At the DFT-r2SCAN level, Ba₅I₂O₁₂ [#62] shows a mean Bader charge (Ba) of 1.63 e, a mean Bader charge (I) of 3.60 e and a mean Bader charge (O) of -1.28 e.